Ta3Ti2Ca4N9 [P-3m1, No. 164] by r²SCAN -> magnetic moment 0.00 μB/formula unit